| Crystal | Space group | System | Theory | Result |
|---|---|---|---|---|
| Y6GaSe2S3 | C2/m | - | DFT-r2SCAN | interband ε_2 at 0.5 eV 31; interband ε_2 at 0.75 eV 11; interband ε_2 at 1 eV 7.1; interband ε_2 at 1.25 eV 8.1; interband ε_2 at 1.5 eV 9.9; interband ε_2 at 2 eV 7.5 |
| IrTaO4 | I4_1md | - | DFT-r2SCAN | average Bader volume of Ir 13.1 Å³; average Bader volume of Ta 9.1 Å³; average Bader volume of O 11.5 Å³ |
| Tutton salt Rb2Mg(SO4)2·6H2O | - | - | DFT-r2SCAN | ratio of bulk to shear moduli (K/G) 2.64; P-wave velocity V_P 4.07 km s⁻¹; shear wave velocity 2.04 km s⁻¹; average elastic wave velocity v_m 2.29 km s⁻¹; Debye temperature 306 K; κ_L,min 0.92 W/mK |
| vertical PbBi2Te4/In2Se3-up heterostructure of monolayers | - | - | r2SCAN+rVV10 with HSE06 band edges | barrier height for electrons going from In2Se3-up to PbBi2Te4 0.281 eV |
| La6PS5 | C2/m | (010) surface, 6.2 Å film | DFT-r2SCAN | average distance from each atom to its closest neighbor 2.889 angstrom; film thickness t from the outermost nuclear positions 4.180 angstrom; closest atom–atom distance 2.822 angstrom |
| Zr4TiN5 | I4/m | (0 0 1) slab | DFT-r2SCAN | specific surface energy 1.52 J m⁻² |
| YNi2Zn | P6_3/mmc | - | DFT-r2SCAN | CIELAB lightness L* 81; a* -3; CIELAB b* 4; C* value in CIELAB color space 5 |
| Pd5Se2 | C2/c | - | DFT-r2SCAN | stiffness coefficient c44 37.1 GPa; stiffness coefficient c55 23.2 GPa; stiffness coefficient c66 29.1 GPa; stiffness coefficient c15 -2.5 GPa; stiffness coefficient c25 17.9 GPa; stiffness coefficient c35 8.4 GPa |